Rb4Np3PuS8 in #166 / r²SCAN+rVV10 / mean electron mass 8.90 m_e
NaAcMo2O8 in I-4 / r2SCAN meta-GGA / mean electron mass 2.50 m_e
zinc-blende magnesium selenide in #216 / r²SCAN+rVV10 / mean electron mass 0.22 m_e
BaGa2O(BO3)2 in #155 / r2SCAN meta-GGA / mean electron mass 0.57 m_e